Task: estimate the PBEsol result for orthorhombic intermetallic SrAg2Hg6 (space group Immm, no. 71).
Answer: unit cell volume 436.5 Å³ and number of atoms in the cell 18